crystal  symmetry  method  result
Ta$_3$Pb  Pm$\bar{3}$n, cubic  DFT-r2SCAN  unit-cell volume (Z = 2) 152.4 Å³
Mg$_2$NbPd$_3$  P4/mmm, tetragonal  BEEF-vdW  volume of the conventional unit cell (6 atoms) 98.56 Å³
MgHg2Se3  Immm  PET-OMAD-S (machine-learned potential)  unit cell volume (Z = 2) 265.7 Å³; volume per atom 22.14 Å³
cubic cesium strontium chloride  -  r2SCAN0  unit cell volume (Z = 1) 181.4 Å³
TiMn$_2$GaC$_2$  P6$_3$/mmc, hexagonal  DFT-r2SCAN  unit cell volume (Z = 2) 131.8 Å³
TlBO$_3$  R$\bar{3}$c, rhombohedral  MACE-MPA-0 (machine-learned potential)  volume of the conventional unit cell (hexagonal axes) 362.0 Å³; number of atoms in the cell 30
RbNa$_2$SbSeS$_3$  Cm, monoclinic  r2SCAN+SOC  conventional cell volume 464.7 Å³; number of formula units Z 2
W  Im-3m  DFT-r2SCAN  unit-cell volume 31.76 Å³; number of atoms in the cell 2